{"compound": "O4ScTa", "space_group": "P1, #1", "method": "r2SCAN meta-GGA", "unit cell volume (Z = 4) [Å³]": 283.0}
{"compound": "K3CrBr5F", "space_group": "Pm", "method": "r2SCAN+U", "unit cell volume [Å³]": 295.9, "number of atoms in the cell": 10}
{"compound": "AgZn2WO6", "space_group": "C2/m", "method": "r2SCAN meta-GGA", "unit cell volume [Å³]": 242.8, "number of formula units Z": 2}
{"compound": "AsNaO4Zn", "space_group": "I-4, #82", "method": "DFT-LDA", "remark": "doubtful: it relaxed to a cell whose proportions differ from the given one's by over 8%", "unit cell volume (Z = 2) [Å³]": 184.7}
{"compound": "AlCaF6", "space_group": "Fm-3m, #225", "method": "r2SCAN meta-GGA", "unit cell volume [Å³]": 527.3, "number of atoms in the cell": 32}
{"compound": "LaTiSi", "space_group": "P4/nmm", "method": "r2SCAN meta-GGA", "unit cell volume (6 atoms) [Å³]": 136.4}
{"compound": "Cs3In3P2", "space_group": "R-3m, #166", "method": "SevenNet-0 (machine-learned potential)", "remark": "doubtful: it relaxed to a cell whose proportions differ from the given one's by over 8%", "unit cell volume (hexagonal axes) [Å³]": 865.8, "number of formula units Z": 3, "volume per atom [Å³]": 36.07}
{"compound": "AuBr2ClNa2", "space_group": "P3m1, #156", "method": "DFT (PBEsol)", "unit cell volume (6 atoms) [Å³]": 143.3}